DFT results

compound	symmetry	method	result
YTaO4	P21/c	r²SCAN shifted to the HSE06 gap	refractive index at 589 nm (at 34° from c) 2.08; refractive index at 589 nm (along b) 2.12; refractive index at 589 nm (at 42° from a) 2.14
Si₂As₂H₇	P1̄, #2	r²SCAN	density 1.99 g/cm³; energy above competing phases 69 meV/atom; cohesive energy 2.83 eV/atom
AgZnAl	P3m1, #156	r²SCAN	net magnetic moment 0.00 μB per atom
L10 PdAu	P4/mmm, #123	r²SCAN	permittivity at 633 nm (ε1) -7.1; permittivity at 633 nm (ε2) 16